crystal, symmetry, case, theory, remark, result
CaLaCo2Ru2 intermetallic, Imm2, -, DFT-PBEsol, -, modulus of rigidity (G) 31 GPa; Young's modulus of elasticity 86 GPa
thallium tin tantalum oxide Tl2Sn2TaO5, P21/c, -, DFT (r2SCAN), -, ΔH_f -1.77 eV/atom
C6H6INO, P21, -, GAM, doubtful, effective mass of electrons 5.56 m0
strontium lead telluride Sr3PbTe4, Pmmm, -, GAM, doubtful: it includes the strain energy of another functional's geometry, ΔH_f -1.08 eV/atom
lithium thallium lanthanum oxide Li2TlLaO4, I-42m, -, DFT (r2SCAN), -, number of electrons in occupied 4f states per La atom 0.2; centre of gravity of the occupied La 4f states with respect to the top of the valence band -1.04 eV; number of electrons in occupied 2p states per O atom 5.0; centre of gravity of the occupied O 2p states with respect to the top of the valence band -1.22 eV
AgNi2VS4, P-42m, -1% biaxial strain in the (001) plane, DFT (r2SCAN), -, average DOS within approximately ±0.2 eV of the Fermi level 0.559 states/eV per atom; spin polarization ratio near the Fermi energy -94.25 %; largest atomic spin magnetic moment 0.701 Bohr magnetons
NbZn13 intermetallic, C2/m, -, DFT (r2SCAN), -, plasma frequency 3.45 eV; r.m.s. Fermi speed 6.89 ×10⁵ m/s; ρ_0λ product 32.0 ×10⁻¹⁶ Ω m²; min. plasma freq. 2.91 eV; Drude plasma energy (maximum over directions) 4.20 eV; resistivity × MFP along the best axis 22.1 ×10⁻¹⁶ Ω m²
dysprosium rhenium oxide Dy6ReO12, R-3, -, DFT (r2SCAN), 4f levels left out, calculated bandgap 0.47 eV
NiAs-type MgTe, P63/mmc, holes, r²SCAN + SOC, "The undoped crystal's own electrons and holes change the coefficient by 10 μV/K or more up to 10¹⁸ per cm³ at 900 K, and the second set's often at heavier doping and lower temperature too. Those values hang on the gap, and on giving electrons and holes the same relaxation time. r2SCAN usually makes a gap too narrow. HSE06 gives these bands a gap of 1.24 eV", Seebeck coefficient at room temperature and a carrier concentration of 1e+18 cm⁻³ 480 μV/K; Seebeck coefficient at room temperature and a carrier concentration of 1e+19 cm⁻³ 287 μV/K; Seebeck coefficient at room temperature and a carrier concentration of 1e+20 cm⁻³ 128 μV/K; Seebeck coefficient at room temperature and a carrier concentration of 1e+21 cm⁻³ 41 μV/K
YTi2Rh2, I4/mmm, "(100) surface, 8.4 Å film", DFT-PBEsol, -, surface energy σ 1.86 J/m²
indium gallium oxide InGa3O6, P-1, indium-site vacancy (VIn), r²SCAN with HSE06 band edges, -, (2−/3−) triple acceptor level above the valence band 2.76 eV; (2−/3−) triple acceptor level below the conduction band 1.00 eV
calcium nickel phosphide Ca2Ni7P4, Pmn21, -, DFT (r2SCAN), -, N(E_F) 0.55 per eV per atom
titanium vanadium carbide Ti2V2C3, C2/m, -, DFT (r2SCAN), -, average Bader charge of Ti 1.62 e; average Bader charge of V 1.21 e; average Bader charge of C -1.89 e
Ti2TaZn intermetallic, P4/mmm, -, DFT (r2SCAN), -, Ta quadrupolar coupling constant C_Q (absolute value) 1108 MHz; frequency of the uppermost Ta NQR line 237 MHz; V_zz(Zn) -4.85 ×10²¹ V/m²; η_Q(Zn) 0.00; Zn quadrupolar coupling constant C_Q (absolute value) 14.3 MHz; frequency of the uppermost Zn NQR line 4.29 MHz
BiCoSeO6, P-31c, -, r²SCAN+U, -, B_0 171 GPa
C7H7MnN7O, Cc, -, r²SCAN+rVV10, -, average atomic basin volume of manganese from Bader analysis 10.0 Å³; average atomic basin volume of carbon from Bader analysis 9.9 Å³; average atomic basin volume of oxygen from Bader analysis 16.8 Å³; average atomic basin volume of nitrogen from Bader analysis 14.3 Å³; average atomic basin volume of hydrogen from Bader analysis 5.8 Å³